We ran r²SCAN on KGdTa2O7 (P4/mmm, tetragonal) and found that its in-plane (ab) hole effective mass is 1.9 mₑ.
We ran r²SCAN on ZnMoO4 (C2/m, monoclinic) and found that its effective mass of holes in the b direction is 4.4 mₑ, its mh at 12° to the (100) plane normal is 5.7 mₑ and its hole effective mass at 12° from the c axis is 16 mₑ.
When Mg2SnO4 (P4122) is calculated with r²SCAN, the in-plane (ab) hole effective mass is 2.0 mₑ and the hole eff. mass (c direction) is 6.8 mₑ.
We ran r2SCAN+rVV10 on FrTl2NbS4 (I-42m, tetragonal) and found that its in-plane (ab) hole effective mass is 0.63 mₑ and its hole eff. mass (c direction) is 2.3 mₑ.